DFT results

crystal  space group  functional  result
orthorhombic GaLa2Sb  Cmcm, #63  r2SCAN+rVV10  EFG tensor eigenvalue Vzz for Ga -6.25 ×10²¹ V/m²; EFG asymmetry (Ga) 0.37; Ga quadrupolar coupling magnitude 25.8 MHz; highest nuclear quadrupole resonance frequency of gallium 13.2 MHz; EFG tensor eigenvalue Vzz for Sb -0.36 ×10²¹ V/m²; EFG asymmetry (Sb) 0.54
MnCoZn2  I4/mmm  r²SCAN  EFG tensor eigenvalue Vzz for Mn 0.19 ×10²¹ V/m²; EFG asymmetry (Mn) 0.00; Mn quadrupolar coupling magnitude 1.51 MHz; highest nuclear quadrupole resonance frequency of manganese 0.454 MHz; EFG tensor eigenvalue Vzz for Co 3.01 ×10²¹ V/m²; EFG asymmetry (Co) 0.00
orthorhombic CuLiRb2Cl4  Fddd, #70  r2SCAN+rVV10  EFG tensor eigenvalue Vzz for Cl 5.43 ×10²¹ V/m²; EFG asymmetry (Cl) 0.61; Cl quadrupolar coupling magnitude 10.7 MHz; highest nuclear quadrupole resonance frequency of chlorine 5.68 MHz
tetragonal Mn(VO)2(PO4)2·4H2O  I4/m, #87  r2SCAN+U  EFG tensor eigenvalue Vzz for P 0.84 ×10²¹ V/m²; EFG asymmetry (P) 0.00
orthorhombic Mn2HPO3F2  Pnma, #62  r2SCAN+U  EFG tensor eigenvalue Vzz for Mn 0.81 ×10²¹ V/m²; EFG asymmetry (Mn) 0.84; Mn quadrupolar coupling magnitude 6.45 MHz; highest nuclear quadrupole resonance frequency of manganese 1.75 MHz; EFG tensor eigenvalue Vzz for H 1.75 ×10²¹ V/m²; EFG asymmetry (H) 0.01
Ti4ZnGe7  I-4m2  r²SCAN  EFG tensor eigenvalue Vzz for Zn -0.74 ×10²¹ V/m²; EFG asymmetry (Zn) 0.00; Zn quadrupolar coupling magnitude 2.18 MHz; highest nuclear quadrupole resonance frequency of zinc 0.653 MHz
orthorhombic Nb3ZrB4  Pmm2, #25  r²SCAN  EFG tensor eigenvalue Vzz for Zr -1.78 ×10²¹ V/m²; EFG asymmetry (Zr) 0.37; Zr quadrupolar coupling magnitude 7.56 MHz; highest nuclear quadrupole resonance frequency of zirconium 2.21 MHz
monoclinic GaInZnSe2S2  C2, #5  r²SCAN  EFG tensor eigenvalue Vzz for Zn 1.10 ×10²¹ V/m²; EFG asymmetry (Zn) 0.78; Zn quadrupolar coupling magnitude 3.25 MHz; highest nuclear quadrupole resonance frequency of zinc 0.892 MHz; EFG tensor eigenvalue Vzz for In -2.13 ×10²¹ V/m²; EFG asymmetry (In) 0.16
tetragonal InZnBa2  P4/mmm, #123  r²SCAN  EFG tensor eigenvalue Vzz for Ba -4.80 ×10²¹ V/m²; EFG asymmetry (Ba) 0.54; Ba quadrupolar coupling magnitude 27.4 MHz; highest nuclear quadrupole resonance frequency of barium 14.4 MHz; EFG tensor eigenvalue Vzz for Zn -1.18 ×10²¹ V/m²; EFG asymmetry (Zn) 0.00
trigonal Ga2Pd2ZrMg  P-3m1, #164  r²SCAN  EFG tensor eigenvalue Vzz for Mg -1.10 ×10²¹ V/m²; EFG asymmetry (Mg) 0.00; Mg quadrupolar coupling magnitude 5.31 MHz; highest nuclear quadrupole resonance frequency of magnesium 1.59 MHz; EFG tensor eigenvalue Vzz for Zr -3.42 ×10²¹ V/m²; EFG asymmetry (Zr) 0.00
monoclinic Th2NaRb3S6  C2/m, #12  r2SCAN+rVV10  EFG tensor eigenvalue Vzz for Na 0.36 ×10²¹ V/m²; EFG asymmetry (Na) 0.39; Na quadrupolar coupling magnitude 0.913 MHz; highest nuclear quadrupole resonance frequency of sodium 0.468 MHz; EFG tensor eigenvalue Vzz for Th 10.7 ×10²¹ V/m²; EFG asymmetry (Th) 0.11
MgAgAu  Imm2  r²SCAN  EFG tensor eigenvalue Vzz for Mg 0.28 ×10²¹ V/m²; Mg quadrupolar coupling magnitude 1.35 MHz; highest nuclear quadrupole resonance frequency of magnesium 0.401 MHz; EFG tensor eigenvalue Vzz for Ag -3.32 ×10²¹ V/m²; EFG asymmetry (Ag) 0.21
Ni2Mo3O8  P63mc  r2SCAN+U  EFG tensor eigenvalue Vzz for Mo -9.44 ×10²¹ V/m²; EFG asymmetry (Mo) 0.51; Mo quadrupolar coupling magnitude 5.02 MHz; highest nuclear quadrupole resonance frequency of molybdenum 1.44 MHz
orthorhombic Pa2PbF11  Ibam, #72  r²SCAN  EFG tensor eigenvalue Vzz for Pb 5.44 ×10²¹ V/m²; EFG asymmetry (Pb) 0.55
monoclinic Sr2SnO8H8  P2_1/c, #14  r2SCAN+rVV10  EFG tensor eigenvalue Vzz for Sr 6.17 ×10²¹ V/m²; EFG asymmetry (Sr) 0.19; Sr quadrupolar coupling magnitude 45.5 MHz; highest nuclear quadrupole resonance frequency of strontium 7.56 MHz; EFG tensor eigenvalue Vzz for Sn 6.22 ×10²¹ V/m²; EFG asymmetry (Sn) 0.42
tetragonal ZrNaRb2OF5  I4mm, #107  r²SCAN  EFG tensor eigenvalue Vzz for O -4.44 ×10²¹ V/m²; EFG asymmetry (O) 0.00; O quadrupolar coupling magnitude 2.75 MHz; highest nuclear quadrupole resonance frequency of oxygen 0.825 MHz
tetragonal Ni6BaP2  P4/mmm, #123  r²SCAN  EFG tensor eigenvalue Vzz for Ba -12.3 ×10²¹ V/m²; EFG asymmetry (Ba) 0.00; Ba quadrupolar coupling magnitude 70.2 MHz; highest nuclear quadrupole resonance frequency of barium 35.1 MHz; EFG tensor eigenvalue Vzz for P 1.00 ×10²¹ V/m²; EFG asymmetry (P) 0.00
tetragonal AlCo2Nb2  P4/mbm, #127  r²SCAN  EFG tensor eigenvalue Vzz for Nb 8.31 ×10²¹ V/m²; EFG asymmetry (Nb) 0.24; Nb quadrupolar coupling magnitude 64.3 MHz; highest nuclear quadrupole resonance frequency of niobium 10.7 MHz; EFG tensor eigenvalue Vzz for Co 7.05 ×10²¹ V/m²; EFG asymmetry (Co) 0.21
SrAu4Sn6  I-42m  r²SCAN  EFG tensor eigenvalue Vzz for Sr 5.16 ×10²¹ V/m²; EFG asymmetry (Sr) 0.00; Sr quadrupolar coupling magnitude 38.0 MHz; highest nuclear quadrupole resonance frequency of strontium 6.34 MHz
monoclinic SnPuTl2Te4  P2/m, #10  r2SCAN+rVV10  EFG tensor eigenvalue Vzz for Sn 4.40 ×10²¹ V/m²; EFG asymmetry (Sn) 0.21
tetragonal Cr2As  P4/nmm, #129  r²SCAN  EFG tensor eigenvalue Vzz for As 4.70 ×10²¹ V/m²; EFG asymmetry (As) 0.73; As quadrupolar coupling magnitude 35.4 MHz; highest nuclear quadrupole resonance frequency of arsenic 19.2 MHz
rhombohedral Bi6PbMg8  R-3, #148  r2SCAN+rVV10  EFG tensor eigenvalue Vzz for Pb 0.32 ×10²¹ V/m²; EFG asymmetry (Pb) 0.00; EFG tensor eigenvalue Vzz for Bi -10.6 ×10²¹ V/m²; EFG asymmetry (Bi) 0.78; Bi quadrupolar coupling magnitude 108 MHz; highest nuclear quadrupole resonance frequency of bismuth 17.1 MHz
SrFe2(PO4)2·2H2O  C2/m  r2SCAN+U  EFG tensor eigenvalue Vzz for Sr -4.40 ×10²¹ V/m²; EFG asymmetry (Sr) 0.56; Sr quadrupolar coupling magnitude 32.5 MHz; highest nuclear quadrupole resonance frequency of strontium 5.28 MHz; EFG tensor eigenvalue Vzz for Fe 16.3 ×10²¹ V/m²; EFG asymmetry (Fe) 0.31
orthorhombic OsGdB2  Pnma, #62  r²SCAN  EFG tensor eigenvalue Vzz for Gd 8.02 ×10²¹ V/m²; EFG asymmetry (Gd) 0.14; Gd quadrupolar coupling magnitude 246 MHz; highest nuclear quadrupole resonance frequency of gadolinium 124 MHz; EFG asymmetry (B) 0.89